Simulation summary

Compound  Space group  Method  Result
UBr₂F  R3m, rhombohedral  r2SCAN+rVV10  electrons per atom (filled shells, U 6d) 1.2; band centre from the valence band top (filled shells, U 6d) -5.47 eV; electrons per atom (filled shells, U 5f) 3.2; band centre from the valence band top (filled shells, U 5f) -0.19 eV; electrons per atom (filled shells, Br 4p) 5.3; band centre from the valence band top (filled shells, Br 4p) -4.13 eV
Y-Sc-Zr compound YSc₁₄Zr  P4/mmm, tetragonal  r2SCAN  electrons per atom (filled shells, Y 4d) 2.5; band centre from the Fermi level (filled shells, Y 4d) -1.01 eV; electrons per atom (filled shells, Sc 3d) 1.8; band centre from the Fermi level (filled shells, Sc 3d) -0.85 eV; electrons per atom (filled shells, Zr 4d) 3.3; band centre from the Fermi level (filled shells, Zr 4d) -0.93 eV
Rb2PtAuO4  Amm2  r2SCAN  electrons per atom (filled shells, Rb 4p) 6.0; band centre from the valence band top (filled shells, Rb 4p) -10.40 eV; electrons per atom (filled shells, Pt 5d) 8.0; band centre from the valence band top (filled shells, Pt 5d) -2.72 eV; electrons per atom (filled shells, Au 5d) 8.7; band centre from the valence band top (filled shells, Au 5d) -4.74 eV
C8H4N16O2  P21/c  r2SCAN+rVV10  electrons per atom (filled shells, C 2p) 2.1; band centre from the valence band top (filled shells, C 2p) -6.49 eV; electrons per atom (filled shells, H 1s) 0.6; band centre from the valence band top (filled shells, H 1s) -7.27 eV; electrons per atom (filled shells, O 2p) 3.8; band centre from the valence band top (filled shells, O 2p) -6.28 eV
Gd-Zr-Au-Ga compound GdZrAu₂Ga₂  P6̄m2, hexagonal  r2SCAN  electrons per atom (filled shells, Au 5d) 9.5; band centre from the Fermi level (filled shells, Au 5d) -5.37 eV; electrons per atom (filled shells, Ga 4s) 1.2; band centre from the Fermi level (filled shells, Ga 4s) -6.98 eV; electrons per atom (filled shells, Ga 4p) 2.5; band centre from the Fermi level (filled shells, Ga 4p) -3.00 eV
Sc4Cu3Ga16  P4/mmm  r2SCAN  electrons per atom (filled shells, Sc 3d) 2.0; band centre from the Fermi level (filled shells, Sc 3d) -2.45 eV; electrons per atom (filled shells, Cu 3d) 9.6; band centre from the Fermi level (filled shells, Cu 3d) -4.34 eV; electrons per atom (filled shells, Ga 4s) 1.1; band centre from the Fermi level (filled shells, Ga 4s) -6.85 eV
Fe-Ag-Zn compound FeAgZn₆  P4/mmm, tetragonal  r2SCAN  electrons per atom (filled shells, Fe 3d) 7.0; band centre from the Fermi level (filled shells, Fe 3d) -2.59 eV; electrons per atom (filled shells, Ag 4d) 9.8; band centre from the Fermi level (filled shells, Ag 4d) -5.77 eV; electrons per atom (filled shells, Zn 3d) 10; band centre from the Fermi level (filled shells, Zn 3d) -7.89 eV
LaNi₂GaP (lanthanum nickel gallium phosphide)  P4/nmm, tetragonal  r2SCAN  electrons per atom (filled shells, La 5d) 2.3; band centre from the Fermi level (filled shells, La 5d) -2.89 eV; electrons per atom (filled shells, La 4f) 0.2; band centre from the Fermi level (filled shells, La 4f) -1.96 eV; electrons per atom (filled shells, Ni 3d) 8.9; band centre from the Fermi level (filled shells, Ni 3d) -1.88 eV
Tl₂HgSiSe₄  I4̄2m, tetragonal  r2SCAN+rVV10  electrons per atom (filled shells, Tl 6s) 1.8; band centre from the valence band top (filled shells, Tl 6s) -4.51 eV; electrons per atom (filled shells, Tl 6p) 1.1; electrons per atom (filled shells, Hg 5d) 10; band centre from the valence band top (filled shells, Hg 5d) -6.66 eV; electrons per atom (filled shells, Si 3p) 2.3
Rh₂GeBi  Pmc2₁, orthorhombic  r2SCAN  electrons per atom (filled shells, Bi 6s) 1.7; band centre from the Fermi level (filled shells, Bi 6s) -11.58 eV; electrons per atom (filled shells, Bi 6p) 3.0; band centre from the Fermi level (filled shells, Bi 6p) -3.77 eV
pyrochlore-type La₂Zr₂O₇  -  r2SCAN  electrons per atom (filled shells, La 5d) 1.1; band centre from the valence band top (filled shells, La 5d) -2.25 eV; electrons per atom (filled shells, La 4f) 0.2; band centre from the valence band top (filled shells, La 4f) -1.23 eV; electrons per atom (filled shells, Zr 4d) 1.7; band centre from the valence band top (filled shells, Zr 4d) -2.63 eV
C₂₂H₂₈CoN₂O₁₀  P1̄, triclinic  r2SCAN+rVV10  electrons per atom (filled shells, N 2p) 3.4; band centre from the valence band top (filled shells, N 2p) -5.20 eV; electrons per atom (filled shells, H 1s) 0.5; band centre from the valence band top (filled shells, H 1s) -6.81 eV; electrons per atom (filled shells, Co 3d) 7.2; band centre from the valence band top (filled shells, Co 3d) -1.82 eV
BaCm(PO4)2  C2/c  r2SCAN  electrons per atom (filled shells, P 3p) 1.0; band centre from the Fermi level (filled shells, P 3p) -4.94 eV; electrons per atom (filled shells, O 2p) 5.0; band centre from the Fermi level (filled shells, O 2p) -2.63 eV
Sc8AsP3Te3  R-3m  r2SCAN  electrons per atom (filled shells, Sc 3d) 1.9; band centre from the Fermi level (filled shells, Sc 3d) -2.60 eV; electrons per atom (filled shells, As 4s) 1.6; band centre from the Fermi level (filled shells, As 4s) -11.37 eV; electrons per atom (filled shells, As 4p) 4.1; band centre from the Fermi level (filled shells, As 4p) -3.25 eV
Y-Ru-In compound Y₂Ru₂In  Immm, orthorhombic  r2SCAN  electrons per atom (filled shells, In 5p) 2.2; band centre from the Fermi level (filled shells, In 5p) -2.52 eV
BiRuSe  P21/c  r2SCAN  electrons per atom (filled shells, Bi 6s) 1.8; band centre from the valence band top (filled shells, Bi 6s) -10.86 eV; electrons per atom (filled shells, Bi 6p) 3.0; band centre from the valence band top (filled shells, Bi 6p) -2.85 eV; electrons per atom (filled shells, Ru 4d) 7.4; band centre from the valence band top (filled shells, Ru 4d) -2.12 eV